DFT results

Q: What does r2SCAN+rVV10 give for C13H12N2O (space group P-1)?
A: The field gradient Vzz (O) is -15.8 ×10²¹ V/m², the field gradient's asymmetry (O) is 0.14, the quadrupole coupling size (O) is 9.77 MHz and the highest NQR line (O) is 2.92 MHz.